Computed values

monoclinic Ca2In3Sn [#8] was studied in r2SCAN+SOC, where its cell volume (12 atoms) equals 331.7 Å³ and its volume per atom equals 27.64 Å³.

tetragonal PbGe2SSeTe [#107] was studied in r2SCANh+SOC, where its cell volume (Z = 2) equals 312.5 Å³ and its volume per atom equals 26.04 Å³.

Ru2GaGe [Fm-3m] was studied in PET-OMat-S (machine-learned potential), where its cell volume (16 atoms) equals 222.2 Å³.

triclinic Ga2AsPSe6Te2 [#1] was studied in DFT-PBEsol, where its cell volume equals 323.3 Å³ and its number of formula units Z equals 1.

tetragonal LiZn3Sc8Ni4 [#139] was studied in DFT-r2SCAN, where its cell volume (Z = 2) equals 551.4 Å³.

CaRhSiN [P4/nmm] was studied in HISS, where its cell volume equals 123.6 Å³ and its number of atoms in the cell equals 8.

GaGe2Sb [Pmn21] was studied in DFT-r2SCAN, where its cell volume equals 206.3 Å³, its number of formula units Z equals 2 and its volume per atom equals 25.79 Å³.

Within MACE-MPA-0 (machine-learned potential), tetragonal MnNiAl2 [#123] is found to have a cell volume (Z = 1) of 50.59 Å³.

Within DFT-r2SCAN, monoclinic BaAl2Si2O8 (barium aluminosilicate) [#14] is found to have a cell volume of 748.8 Å³, a number of atoms in the cell of 52 and a volume per atom of 14.40 Å³.

Within DFT-r2SCAN, monoclinic Sr3TaO5 [#8] is found to have a cell volume of 569.2 Å³ and a number of atoms in the cell of 36.

trigonal Sn4SSe7 [#156] was studied in optB88-vdW, where its cell volume equals 312.1 Å³ and its number of formula units Z equals 1.

monoclinic TlAgF6 [#5] was studied in DFT-r2SCAN, where its cell volume equals 237.9 Å³ and its number of formula units Z equals 2.

tetragonal LiYS2 [#141] was studied in DFT-r2SCAN, where its cell volume equals 328.1 Å³ and its number of atoms in the cell equals 16.

orthorhombic Ba2AlSi [#38] was studied in vdW-DF2, where its cell volume equals 293.6 Å³ and its number of formula units Z equals 2.

orthorhombic Ca2Pb (dicalcium plumbide) [#62] was studied in DFT-HSE06, where its cell volume (Z = 4) equals 396.7 Å³.

orthorhombic InAl3P2SbAs [#38] was studied in DFT-r2SCAN, where its cell volume equals 390.5 Å³ and its number of formula units Z equals 2.

tetragonal Sr4ReCrO8 [#123] was studied in PBE+U, where its cell volume equals 197.5 Å³ and its number of atoms in the cell equals 14.

Within DFT-HSE06, tetragonal GdBi2O4Cl [#123] is found to have a cell volume (Z = 1) of 136.1 Å³.

orthorhombic Ni7Ag [#42] was studied in DFT-PBEsol, where its cell volume equals 358.4 Å³ and its number of atoms in the cell equals 32.

rhombohedral In3Al2N5 [#160] was studied in DFT-r2SCAN, where its cell volume (hexagonal axes) equals 404.1 Å³, its number of formula units Z equals 3 and its volume per atom equals 13.47 Å³.

LiPbF3 [Pm-3m] was studied in DFT-PBEsol, where its cell volume (5 atoms) equals 57.22 Å³.

Within PET-OMat-S (machine-learned potential), monoclinic Nb2O5 (niobium pentoxide) [#12] (remark: doubtful: a label or description may not fit the structure that was computed) is found to have a cell volume of 263.4 Å³ and a number of formula units Z of 2.

CuMg2GeSe4 [I-42m] was studied in r2SCAN+rVV10, where its cell volume (Z = 2) equals 395.5 Å³.

Within DFT-PBEsol, trigonal In3GaAs2Sb2 [#156] is found to have a cell volume of 239.8 Å³ and a number of formula units Z of 1.

trigonal YScGaN3 [#156] was studied in r2SCAN+D3(BJ), where its cell volume (Z = 1) equals 69.78 Å³.

Within DFT-PBE, orthorhombic GeSnO4 [#65] is found to have a cell volume of 133.9 Å³ and a number of formula units Z of 2.

WPt7 [I4/mmm] was studied in vdW-DF3-opt1, where its cell volume equals 244.1 Å³, its number of formula units Z equals 2 and its volume per atom equals 15.26 Å³.

calcite-type titanium borate was studied in DFT-PBEsol, where its cell volume (hexagonal axes, 30 atoms) equals 277.6 Å³.

Within MACE-MPA-0 (machine-learned potential), D019 WCo3 [P63/mmc] is found to have a cell volume of 92.60 Å³, a number of atoms in the cell of 8 and a volume per atom of 11.58 Å³.

Within DFT-r2SCAN, Fr4Ca3H10 [I4/mmm] is found to have a cell volume of 740.9 Å³ and a number of formula units Z of 2.

rhombohedral MnO2 (manganese dioxide) [#166] was studied in DFT-r2SCAN, where its cell volume (hexagonal axes, Z = 3) equals 98.55 Å³.

CsYTe3O8 [R-3] was studied in DFT (LDA), where its cell volume (hexagonal axes, Z = 6) equals 1272 Å³.